Computed values

crystal; symmetry; theory; result
CrNiP2Sr; I-4m2; r2SCAN meta-GGA; unit cell volume (Z = 2) 177.4 Å³
CoFe2Ni3; Cmmm; MACE-MPA-0 (machine-learned potential); "unit cell volume (12 atoms) 135.6 Å³; volume per atom 11.30 Å³"
HfNTi; Pmn21; r2SCAN meta-GGA; "cell volume V 82.90 Å³; number of formula units Z 2"
otavite (CdCO3); R-3c; PBE+U; "cell volume (hexagonal axes) 357.8 Å³; number of atoms in the cell 30"
CdHg2Se6Zn3; Pmm2; Stillinger-Weber (force field); conventional cell volume (12 atoms) 303.1 Å³
PdPtSi4; P4/mmm; r2SCAN+SOC; "unit cell volume 95.73 Å³; number of atoms in the cell 6"
NaSr3Sb2H; Immm; r2SCAN+rVV10; cell volume V (Z = 2) 409.4 Å³
ordered Cd0.5Zn0.5Se; P3m1; DFT (PBE); volume of the unit cell (4 atoms) 106.6 Å³
AsInO4; Cmcm; DFT (PBEsol); "cell volume (Z = 4) 315.5 Å³; volume per atom 13.14 Å³"
C2Ge7Sn; I-4m2; GFN1-xTB (tight binding); "cell volume V 400.7 Å³; number of formula units Z 2"
ordered Zr0.25Ti0.75Si; Pmmm; PET-MAD-S 1.6 (machine-learned potential); "cell volume V 123.3 Å³; number of atoms in the cell 8; volume per atom 15.42 Å³"
Rb2Na3Br5; C2/m; PET-MAD-S 1.6+D3(BJ) (machine-learned potential); "volume of the unit cell 633.0 Å³; number of formula units Z 2; volume per atom 31.65 Å³"